Formula, Theory, Free energy of segregation to grain boundaries [eV], Segregation energy at the deepest site [eV], Volume added per dissolved atom [Å³]
gold containing dissolved lead at 650 kelvin, r²SCAN, -0.576, -0.729, 10.129
copper containing dissolved magnesium at 750 kelvin, r²SCAN, -0.446, -0.618, 5.38
gold containing dissolved osmium at 900 kelvin, r²SCAN, -0.202, -0.051, -3.233
aluminum containing dissolved hydrogen at 600 kelvin, r²SCAN, -0.218, -0.359, 4.23